Within r2SCAN, Sc3Zn3Ga2 (Cmcm) is found to have a hyperbolic window width of 0.00 eV and an average interband dielectric loss factor ε″ over the 800–2500 nm band of 42.

Ca3Pd2Ag3 (P-62m) was studied in r2SCAN, where its hyperbolic window width equals 0.00 eV and its average interband dielectric loss factor ε″ over the 800–2500 nm band equals 19.

GaIrNiSc (I-4m2) was studied in r2SCAN, where its hyperbolic window width equals 0.00 eV and its average interband dielectric loss factor ε″ over the 800–2500 nm band equals 28.

Within r2SCAN, PbY2O2 (I4/mmm) is found to have a hyperbolic window width of 1.96 eV and an average interband dielectric loss factor ε″ over the 800–2500 nm band of 1.1.

Within r2SCAN, GaIn$_2$Sr (Amm2) is found to have a hyperbolic window width of 0.00 eV and an average interband dielectric loss factor ε″ over the 800–2500 nm band of 44.

Within r2SCAN, PdCu3Zn (C2/m) is found to have a hyperbolic window width of 0.00 eV and an average interband dielectric loss factor ε″ over the 800–2500 nm band of 17.

Ca3Pt (Cmcm) was studied in r2SCAN+rVV10, where its hyperbolic window width equals 0.00 eV and its average interband dielectric loss factor ε″ over the 800–2500 nm band equals 32.

Within r2SCAN+rVV10, CaIn3Bi2 (C2/c) is found to have a hyperbolic window width of 0.00 eV and an average interband dielectric loss factor ε″ over the 800–2500 nm band of 74.

Pt5AlSi (P4/mmm) was studied in r2SCAN, where its hyperbolic window width equals 0.00 eV and its average interband dielectric loss factor ε″ over the 800–2500 nm band equals 27.

Al$_3$Ni$_5$ (Cmmm) was studied in r2SCAN, where its hyperbolic window width equals 0.00 eV and its average interband dielectric loss factor ε″ over the 800–2500 nm band equals 43.

Cu$_2$Mg$_6$La (P4/mmm) was studied in r2SCAN, where its hyperbolic window width equals 0.00 eV and its average interband dielectric loss factor ε″ over the 800–2500 nm band equals 40.

La2Pt3GaAl4 (P-4m2) was studied in r2SCAN, where its hyperbolic window width equals 0.00 eV and its average interband dielectric loss factor ε″ over the 800–2500 nm band equals 36.

Within r2SCAN, ordered Mg$_{0.25}$Zn$_{0.75}$ (R-3m) is found to have a hyperbolic window width of 0.00 eV and an average interband dielectric loss factor ε″ over the 800–2500 nm band of 65.

InZn$_3$Sc$_4$ (R-3m) was studied in r2SCAN, where its hyperbolic window width equals 0.00 eV and its average interband dielectric loss factor ε″ over the 800–2500 nm band equals 15.

GaZn$_4$Sc (P6/mmm) was studied in r2SCAN, where its hyperbolic window width equals 0.00 eV and its average interband dielectric loss factor ε″ over the 800–2500 nm band equals 34.

Within r2SCAN, W$_6$Ta$_5$Hf (Immm) is found to have a hyperbolic window width of 0.00 eV and an average interband dielectric loss factor ε″ over the 800–2500 nm band of 21.